Simulation summary

- ZrMo2Cr (space group P2/m): DFT (LDA) conventional cell volume 60.70 Å³, number of atoms in the cell 4, volume per atom 15.17 Å³
- Ca2MgAg4In3 (space group P-4m2, no. 115): DFT-PBEsol conventional cell volume 230.0 Å³, number of formula units Z 1
- Co3Be2Si (space group P-3m1, no. 164): DFT-r2SCAN conventional cell volume 54.42 Å³, number of atoms in the cell 6
- Sr2HfNiO6 (space group Fm-3m): DFT-PBEsol conventional cell volume 472.0 Å³, number of formula units Z 4
- Sr2HfZrO6 (space group P4/mmm, no. 123): DFT-PBEsol conventional cell volume 139.3 Å³, number of formula units Z 1
- AgCu6 (space group Immm, no. 71): CHGNet 0.3.0 (machine-learned potential) conventional cell volume (Z = 2) 179.0 Å³
- Cs3Rh4Zn2As6 (space group I4/mmm, no. 139): r2SCAN+rVV10 conventional cell volume (30 atoms) 718.8 Å³
- Ag3Sn4 (space group C2/m): DFT-r2SCAN conventional cell volume (14 atoms) 337.5 Å³, volume per atom 24.11 Å³
- EuCl2·2H2O (space group C2/c, no. 15): r2SCAN+rVV10 conventional cell volume (Z = 4) 463.7 Å³, volume per atom 12.88 Å³
- InAlO3 (space group Cm, no. 8): DFT-PBE conventional cell volume 231.8 Å³, number of atoms in the cell 20
- KBiSeTe (space group R3m, no. 160): DFT-r2SCAN conventional cell volume (hexagonal axes, Z = 3) 405.8 Å³
- BaAg2S2 (space group I41/amd, no. 141): DFT-PBEsol conventional cell volume 511.1 Å³, number of formula units Z 4